Calculated properties

With r²SCAN, we obtain for the Li6BeO4(10-10) surface (P6_3mc) a surface formation energy of 0.79 J/m².
With r²SCAN, we obtain for the YbGa(110) surface (Pm-3m) (5.0 Å thick) (remark: doubtful: two programs disagree under PBEsol) a surface formation energy of 0.88 J/m².
Calculations on the Ti6Mn5Al(101) surface (Immm) with r²SCAN yield a surface formation energy of 1.89 J/m².
With r²SCAN+rVV10, we obtain for the Hg2SnSiAs4(100) surface (I-4) a surface formation energy of 0.72 J/m².
With r²SCAN+U, we obtain for the CuNi2(PO4)2(010) surface (P2_1/c) (top layer O (out of PO2), then PO (out of PO2), Ni, O, O, Cu, O, O, Ni and PO2) a surface formation energy of 1.69 J/m².
Calculations on the RuSi3B4C3(10-10) surface (P3m1) with r²SCAN yield a surface formation energy of 2.42 J/m².
Calculations on the Cs2InGaF6(111) surface (Fm-3m) with r²SCAN+rVV10 yield a surface formation energy of 0.25 J/m².
Calculations on the (10-11) surface of Ti4GaC3 (P63/mmc) with r²SCAN yield a surface formation energy of 2.32 J/m².
Calculations on the Nb2Fe3Co(21-30) surface (P6_3/mmc) with r²SCAN yield a surface formation energy of 2.75 J/m².
Calculations on the (10-10) surface plane of cesium hexachloroplumbate(IV) (Cs2PbCl6) (P-3m1) (12.6 Å thick) with HSE yield a surface formation energy of 0.09 J/m².
With r²SCAN, we obtain for the ScZr2N2(001) surface (Immm) (top layer a half layer of Sc, then N) a surface formation energy of 1.92 J/m².
Calculations on the NaCo3Ru4O12(100) surface (Im-3) with r²SCAN yield a surface formation energy of 1.53 J/m².
With r²SCAN, we obtain for the (010) surface plane of cadmium pyrophosphate (Cd2P2O7) (P-1) (top layer a half layer of O, then O) a surface formation energy of 0.58 J/m².
With r²SCAN, we obtain for the IrSbS3(001) surface (Pnma) a surface formation energy of 0.24 J/m².
With r²SCAN, we obtain for the (0001) surface of Zr2InN (P63/mmc) a surface formation energy of 1.86 J/m².
Calculations on the CaGaAl2(001) surface (Pnma) (5.6 Å thick) with GGA-PBEsol yield a surface formation energy of 0.96 J/m².
With r²SCAN, we obtain for the BaSr2O3(10-10) surface (P-3m1) (top layer O (out of SrO), then Sr (out of SrO) and BaO) a surface formation energy of 1.09 J/m².
Calculations on the TiPdSn(101) surface (P-4m2) with GGA-PBEsol (remark: may be polar) yield a surface formation energy of 1.64 J/m².
Calculations on the MoTc2Si(112) surface (P4_2/mmc) with r²SCAN yield a surface formation energy of 2.21 J/m².
With r²SCAN, we obtain for the (100) surface of SrCo2GeN (Cmcm) (5.8 Å film) a surface formation energy of 1.56 J/m².
Calculations on the K4CdSF4(001) surface (I4/mmm) with r²SCAN yield a surface formation energy of 0.15 J/m².
Calculations on the (110) surface plane of nickel(II) sulfate (NiSO4) (Cmcm) (top layer a half layer of Ni, then O) with r²SCAN+U yield a surface formation energy of 0.96 J/m².
With r²SCAN, we obtain for the (011) surface of La3Fe2Sb6 (P21/m) a surface formation energy of 0.77 J/m².
Calculations on the Au2Ga5(001) surface (C2/c) (7.4 Å thick) with HSE (remark: doubtful: it includes the strain energy of another functional's geometry) yield a surface formation energy of 0.52 J/m².